Computed values

With r2SCAN, we obtain for the (0 0 1) face of Ta2Se (C2/m, no. 12) (remark: on (001), next to Ta) a kinetic barrier to dissociation of surface-bound H2O with the r2SCAN meta-GGA of 0.92 eV, a H2O dissociation barrier starting from the gas-phase molecule at the r2SCAN level of 0.22 eV, a r2SCAN final-state (FS) energy of H2O split into neighbouring adsorbates of -1.19 eV and a DFT-r2SCAN transition-state energy for bond cleavage in H2O of 0.217 eV.